Computed values

At the r2SCAN with HSE06 band edges level, Ho_Zn in brannerite-type ZnV2O6 (remark: further charges may be stable) shows a zero-phonon energy for hole capture at a centre of charge 0 of 2.77 eV, a relaxation energy E_rel (hole capture, initial charge 0) of 0.52 eV, a mean energy of the phonons coupled to hole capture by a centre of charge 0 of 85 meV, a classical activation barrier to radiationless hole capture at a centre of charge 0 of 2.46 eV, an E_em (radiative h⁺ capture, initial charge 0) of 2.26 eV and a FWHM at 300 K of the luminescence from hole capture by a centre of charge 0 of 0.51 eV.
At the r2SCAN with HSE06 band edges level, V_P in ordered Ga0.875Al0.125P (space group F-43m) (16e (0.88, 0.88, 0.88)) (remark: further charges may be stable) shows a zero-phonon energy for hole capture at a centre of charge 0 of 1.23 eV, a relaxation energy E_rel (hole capture, initial charge 0) of 0.38 eV, a mean energy of the phonons coupled to hole capture by a centre of charge 0 of 21 meV, a lower bound on the HR factor for hole capture at charge 0 of 17.8, a classical activation barrier to radiationless hole capture at a centre of charge 0 of 0.48 eV and an E_em (radiative h⁺ capture, initial charge 0) of 0.85 eV.
At the r2SCAN+rVV10 with HSE06 band edges level, Au vacancy in AuCl (space group I41/amd) (remark: further charges may be stable) shows a no-phonon line energy for electron trapping by the defect in charge state 0 of 1.88 eV.
According to r2SCAN with HSE06 band edges, V_Er in NaErS2 (space group R-3m) (remark: further charges may be stable) has a no-phonon line energy for electron trapping by the defect in charge state -2 of 1.81 eV, a lattice relaxation energy for electron capture by the -2 charge state of 0.61 eV, a mean phonon energy E_ph for capture of an electron by the -2 charge state of 24 meV, a Huang–Rhys factor (lower bound) for electron capture in the -2 charge state of 25.2, a classical barrier for nonradiative electron capture in the -2 charge state of 0.59 eV and a PL peak position for radiative electron capture by the -2 charge state of 1.20 eV.
According to DD-RSH-CAM, Zr_Sc in YScO3 (space group Ibca) (Wyckoff position 8c at (0.46, 0, 0.25)) has a zero-phonon energy for hole capture at a centre of charge 0 of 5.93 eV, a relaxation energy E_rel (hole capture, initial charge 0) of 1.49 eV, a mean energy of the phonons coupled to hole capture by a centre of charge 0 of 57 meV, a lower bound on the HR factor for hole capture at charge 0 of 26.1, a classical activation barrier to radiationless hole capture at a centre of charge 0 of 3.31 eV and an E_em (radiative h⁺ capture, initial charge 0) of 4.44 eV.
According to r2SCAN with HSE06 band edges, Mg_Y in CaY2O4 (space group Cmcm) has a no-phonon line energy for electron trapping by the defect in charge state 0 of 3.56 eV, a lattice relaxation energy for electron capture by the 0 charge state of 1.27 eV, a mean phonon energy E_ph for capture of an electron by the 0 charge state of 46 meV, a Huang–Rhys factor (lower bound) for electron capture in the 0 charge state of 27.5, a classical barrier for nonradiative electron capture in the 0 charge state of 1.04 eV and a PL peak position for radiative electron capture by the 0 charge state of 2.30 eV.
According to r2SCAN with HSE06 band edges, magnesium-site samarium in orthorhombic Mg₂Al₄Si₅O₁₈ (space group Cccm) has a zero-phonon energy for hole capture at a centre of charge 0 of 5.56 eV, a relaxation energy E_rel (hole capture, initial charge 0) of 0.91 eV, a mean energy of the phonons coupled to hole capture by a centre of charge 0 of 81 meV, an E_em (radiative h⁺ capture, initial charge 0) of 4.66 eV and a FWHM at 300 K of the luminescence from hole capture by a centre of charge 0 of 0.67 eV.
According to r2SCAN with HSE06 band edges, V_O in BaZn3Sn4O12 (space group Im-3) (remark: further charges may be stable) has a zero-phonon energy for hole capture at a centre of charge 0 of 2.63 eV, a relaxation energy E_rel (hole capture, initial charge 0) of 0.91 eV, a mean energy of the phonons coupled to hole capture by a centre of charge 0 of 45 meV, a lower bound on the HR factor for hole capture at charge 0 of 20.3, a classical activation barrier to radiationless hole capture at a centre of charge 0 of 0.82 eV and an E_em (radiative h⁺ capture, initial charge 0) of 1.72 eV.
According to r2SCAN+rVV10 with HSE06 band edges, Te vacancy in wurtzite MgTe (space group P63mc) (remark: further charges may be stable) has a zero-phonon energy for hole capture at a centre of charge +1 of 1.77 eV, a relaxation energy E_rel (hole capture, initial charge +1) of 1.20 eV, a mean energy of the phonons coupled to hole capture by a centre of charge +1 of 19 meV, a lower bound on the HR factor for hole capture at charge +1 of 63.9 and a classical activation barrier to radiationless hole capture at a centre of charge +1 of 0.07 eV.
According to r2SCAN+rVV10 with HSE06 band edges, P on S's site in BaS3 (space group P-421m) (site 2c at 0 0.5 0.21) has a no-phonon line energy for electron trapping by the defect in charge state 0 of 1.42 eV, a lattice relaxation energy for electron capture by the 0 charge state of 0.51 eV, a mean phonon energy E_ph for capture of an electron by the 0 charge state of 32 meV, a Huang–Rhys factor (lower bound) for electron capture in the 0 charge state of 15.7, a classical barrier for nonradiative electron capture in the 0 charge state of 0.41 eV and a PL peak position for radiative electron capture by the 0 charge state of 0.91 eV.
At the r2SCAN with HSE06 band edges level, Zr_Sc in Sc2WO6 (space group P42/mnm) (remark: further charges may be stable) shows a zero-phonon energy for hole capture at a centre of charge 0 of 3.17 eV, a relaxation energy E_rel (hole capture, initial charge 0) of 0.87 eV, a mean energy of the phonons coupled to hole capture by a centre of charge 0 of 88 meV, a lower bound on the HR factor for hole capture at charge 0 of 9.9, a classical activation barrier to radiationless hole capture at a centre of charge 0 of 1.52 eV and an E_em (radiative h⁺ capture, initial charge 0) of 2.30 eV.
According to r2SCAN with HSE06 band edges, Ni_Cu in BaCuSeF (space group P4/nmm) has a zero-phonon energy for hole capture at a centre of charge -1 of 1.51 eV, a relaxation energy E_rel (hole capture, initial charge -1) of 0.34 eV, a mean energy of the phonons coupled to hole capture by a centre of charge -1 of 16 meV, a lower bound on the HR factor for hole capture at charge -1 of 21.3, a classical activation barrier to radiationless hole capture at a centre of charge -1 of 1.00 eV and an E_em (radiative h⁺ capture, initial charge -1) of 1.17 eV.
According to r2SCAN with HSE06 band edges, Nd_Ba in Ba3Al(BO3)3 (space group R-3) has a zero-phonon energy for hole capture at a centre of charge 0 of 5.12 eV, a relaxation energy E_rel (hole capture, initial charge 0) of 1.41 eV, a mean energy of the phonons coupled to hole capture by a centre of charge 0 of 77 meV, a lower bound on the HR factor for hole capture at charge 0 of 18.2, a classical activation barrier to radiationless hole capture at a centre of charge 0 of 2.45 eV and an E_em (radiative h⁺ capture, initial charge 0) of 3.71 eV.
At the r2SCAN with HSE06 band edges level, Cr_Ga in ordered Ga0.5Al0.5P (space group R3m) shows a zero-phonon energy for hole capture at a centre of charge -1 of 1.42 eV, a relaxation energy E_rel (hole capture, initial charge -1) of 0.16 eV, a mean energy of the phonons coupled to hole capture by a centre of charge -1 of 36 meV, a lower bound on the HR factor for hole capture at charge -1 of 4.4, a classical activation barrier to radiationless hole capture at a centre of charge -1 of 2.51 eV and an E_em (radiative h⁺ capture, initial charge -1) of 1.26 eV.
At the r2SCAN with HSE06 band edges level, V_C in 10H-SiC (space group P3m1) (crystallographic site 1a located at 0, 0, 0.48) shows a zero-phonon energy for hole capture at a centre of charge +1 of 1.69 eV, a relaxation energy E_rel (hole capture, initial charge +1) of 0.57 eV, a mean energy of the phonons coupled to hole capture by a centre of charge +1 of 68 meV, a lower bound on the HR factor for hole capture at charge +1 of 8.4, a classical activation barrier to radiationless hole capture at a centre of charge +1 of 0.55 eV and an E_em (radiative h⁺ capture, initial charge +1) of 1.12 eV.
At the r2SCAN with HSE06 band edges level, Mg_Y in YIn3S6 (space group P21/m) shows a no-phonon line energy for electron trapping by the defect in charge state 0 of 1.39 eV, a lattice relaxation energy for electron capture by the 0 charge state of 0.63 eV, a mean phonon energy E_ph for capture of an electron by the 0 charge state of 25 meV, a Huang–Rhys factor (lower bound) for electron capture in the 0 charge state of 25.5, a classical barrier for nonradiative electron capture in the 0 charge state of 0.23 eV and a PL peak position for radiative electron capture by the 0 charge state of 0.76 eV.
At the r2SCAN with HSE06 band edges level, Be_B in Sr2Sc2(B2O5)(BO3)2 (space group P-1) (atomic position 2i: 0.15, 0.84, 0.9) (remark: further charges may be stable) shows a no-phonon line energy for electron trapping by the defect in charge state 0 of 5.22 eV, a lattice relaxation energy for electron capture by the 0 charge state of 1.42 eV, a mean phonon energy E_ph for capture of an electron by the 0 charge state of 72 meV, a Huang–Rhys factor (lower bound) for electron capture in the 0 charge state of 19.6, a classical barrier for nonradiative electron capture in the 0 charge state of 2.54 eV and a PL peak position for radiative electron capture by the 0 charge state of 3.80 eV.
At the r2SCAN+rVV10 with HSE06 band edges level, Te vacancy in rock-salt PbTe (space group Fm-3m) (remark: further charges may be stable) shows a zero-phonon energy for hole capture at a centre of charge 0 of 0.72 eV and a mean energy of the phonons coupled to hole capture by a centre of charge 0 of 7 meV.
At the r2SCAN+rVV10 with HSE06 band edges level, Fe on Mg's site in Cu2MgSiTe4 (space group I-42m) (remark: further charges may be stable) shows a zero-phonon energy for hole capture at a centre of charge -1 of 1.27 eV, a relaxation energy E_rel (hole capture, initial charge -1) of 0.05 eV, an E_em (radiative h⁺ capture, initial charge -1) of 1.21 eV and a FWHM at 300 K of the luminescence from hole capture by a centre of charge -1 of 0.12 eV.
At the r2SCAN+rVV10 with HSE06 band edges level, Sb_Te in Cs2Te2 (space group Pbam) shows a no-phonon line energy for electron trapping by the defect in charge state 0 of 0.93 eV, a lattice relaxation energy for electron capture by the 0 charge state of 0.32 eV, a mean phonon energy E_ph for capture of an electron by the 0 charge state of 13 meV, a Huang–Rhys factor (lower bound) for electron capture in the 0 charge state of 24.6, a classical barrier for nonradiative electron capture in the 0 charge state of 0.30 eV and a PL peak position for radiative electron capture by the 0 charge state of 0.62 eV.
At the r2SCAN with HSE06 band edges level, Se_Br in NdMoO4Br (space group P-1) (atomic position 2i: 0.24, 0.03, 0.48) shows a zero-phonon energy for hole capture at a centre of charge -1 of 1.78 eV, a relaxation energy E_rel (hole capture, initial charge -1) of 1.09 eV, a mean energy of the phonons coupled to hole capture by a centre of charge -1 of 32 meV, a classical activation barrier to radiationless hole capture at a centre of charge -1 of 0.11 eV, an E_em (radiative h⁺ capture, initial charge -1) of 0.70 eV and a FWHM at 300 K of the luminescence from hole capture by a centre of charge -1 of 0.59 eV.
According to r2SCAN with HSE06 band edges, O on Sb's site in IrSb2 (space group P21/c) (site 4e at 0.16 0.64 0.32) has a zero-phonon energy for hole capture at a centre of charge 0 of 0.47 eV, a relaxation energy E_rel (hole capture, initial charge 0) of 0.09 eV, an E_em (radiative h⁺ capture, initial charge 0) of 0.38 eV and a FWHM at 300 K of the luminescence from hole capture by a centre of charge 0 of 0.16 eV.
According to r2SCAN+rVV10 with HSE06 band edges, V_F in BaAgTeF (space group P4/nmm) has a zero-phonon energy for hole capture at a centre of charge 0 of 1.49 eV, a relaxation energy E_rel (hole capture, initial charge 0) of 0.39 eV, a mean energy of the phonons coupled to hole capture by a centre of charge 0 of 17 meV, a lower bound on the HR factor for hole capture at charge 0 of 22.9, a classical activation barrier to radiationless hole capture at a centre of charge 0 of 0.77 eV and an E_em (radiative h⁺ capture, initial charge 0) of 1.10 eV.
At the r2SCAN with HSE06 band edges level, a vanadium substitutional on hafnium in LaCuHf2N4 (space group Cmcm) shows a zero-phonon energy for hole capture at a centre of charge 0 of 0.59 eV, a relaxation energy E_rel (hole capture, initial charge 0) of 0.57 eV, a mean energy of the phonons coupled to hole capture by a centre of charge 0 of 45 meV, a lower bound on the HR factor for hole capture at charge 0 of 12.8 and a classical activation barrier to radiationless hole capture at a centre of charge 0 of 0.00 eV.
According to r2SCAN+rVV10 with HSE06 band edges, F_Te in ordered Cd0.875Zn0.125Te (space group F-43m) (16e (0.38, 0.38, 0.38)) has a no-phonon line energy for electron trapping by the defect in charge state 0 of 1.00 eV, a mean phonon energy E_ph for capture of an electron by the 0 charge state of 12 meV and a classical barrier for nonradiative electron capture in the 0 charge state of 0.11 eV.
At the r2SCAN+rVV10 with HSE06 band edges level, Te_Bi in skippenite (Bi2TeSe2) shows a no-phonon line energy for electron trapping by the defect in charge state 0 of 0.62 eV, a lattice relaxation energy for electron capture by the 0 charge state of 0.57 eV, a mean phonon energy E_ph for capture of an electron by the 0 charge state of 9 meV, a Huang–Rhys factor (lower bound) for electron capture in the 0 charge state of 62.4 and a classical barrier for nonradiative electron capture in the 0 charge state of 0.00 eV.
According to DD-RSH-CAM, Ru_Sr in cubic SrTiO3 (space group Pm-3m) (remark: further charges may be stable; The perfect crystal gains by a distortion that a defect or a carrier set off in the larger supercell, so it is probably unstable at 0 K, and these numbers are for the undistorted form) has a no-phonon line energy for electron trapping by the defect in charge state +2 of 2.30 eV, a lattice relaxation energy for electron capture by the +2 charge state of 1.02 eV, a mean phonon energy E_ph for capture of an electron by the +2 charge state of 74 meV, a classical barrier for nonradiative electron capture in the +2 charge state of 0.40 eV, a PL peak position for radiative electron capture by the +2 charge state of 1.28 eV and a 300 K emission peak width (FWHM) for capture of a CBM electron by the +2 charge state of 0.69 eV.
According to r2SCAN with HSE06 band edges, V_O in La2O2(O2) (space group C2/m) (atomic position 4i: 0.15, 0, 0.86) (remark: further charges may be stable) has a no-phonon line energy for electron trapping by the defect in charge state -1 of 3.04 eV, a lattice relaxation energy for electron capture by the -1 charge state of 0.80 eV, a mean phonon energy E_ph for capture of an electron by the -1 charge state of 57 meV, a classical barrier for nonradiative electron capture in the -1 charge state of 1.55 eV, a PL peak position for radiative electron capture by the -1 charge state of 2.23 eV and a 300 K emission peak width (FWHM) for capture of a CBM electron by the -1 charge state of 0.56 eV.
According to r2SCAN with HSE06 band edges, Ba_Cu in BaCu2GeS4 (space group P3121) (remark: further charges may be stable) has a zero-phonon energy for hole capture at a centre of charge -1 of 1.71 eV, a relaxation energy E_rel (hole capture, initial charge -1) of 0.49 eV, a mean energy of the phonons coupled to hole capture by a centre of charge -1 of 21 meV, a lower bound on the HR factor for hole capture at charge -1 of 23.6, a classical activation barrier to radiationless hole capture at a centre of charge -1 of 0.76 eV and an E_em (radiative h⁺ capture, initial charge -1) of 1.22 eV.
At the r2SCAN+rVV10 with HSE06 band edges level, Mn on Pd's site in PdSe2O5 (space group C2/c) shows a no-phonon line energy for electron trapping by the defect in charge state +1 of 1.55 eV.
According to DFT-HSE06, V_O in YSc3O6 (space group Ia-3) (remark: further charges may be stable) has a zero-phonon energy for hole capture at a centre of charge +1 of 3.35 eV, a relaxation energy E_rel (hole capture, initial charge +1) of 1.15 eV, a mean energy of the phonons coupled to hole capture by a centre of charge +1 of 55 meV, a lower bound on the HR factor for hole capture at charge +1 of 20.9, a classical activation barrier to radiationless hole capture at a centre of charge +1 of 1.05 eV and an E_em (radiative h⁺ capture, initial charge +1) of 2.20 eV.
At the r2SCAN+rVV10 with HSE06 band edges level, V_As in As2SO6 (space group P21212) (remark: further charges may be stable) shows a no-phonon line energy for electron trapping by the defect in charge state -2 of 2.75 eV, a lattice relaxation energy for electron capture by the -2 charge state of 1.51 eV, a mean phonon energy E_ph for capture of an electron by the -2 charge state of 53 meV, a classical barrier for nonradiative electron capture in the -2 charge state of 0.25 eV, a PL peak position for radiative electron capture by the -2 charge state of 1.24 eV and a 300 K emission peak width (FWHM) for capture of a CBM electron by the -2 charge state of 0.76 eV.